Calculated properties

Formula  Symmetry  Theory  Unit cell volume [Å³]  Number of formula units Z
Ca$_3$In$_2$As$_4$  C2/m  LDA  431.2  2